We ran r²SCAN with spin–orbit coupling on hole transport in ordered In0.5Ga1.5O3 (space group Cm) and found that its S (600 K, doping 1e+18 cm⁻³) is 772 μV K⁻¹, its S (600 K, doping 1e+19 cm⁻³) is 574 μV K⁻¹, its S (600 K, doping 1e+20 cm⁻³) is 375 μV K⁻¹ and its S (600 K, doping 1e+21 cm⁻³) is 180 μV K⁻¹.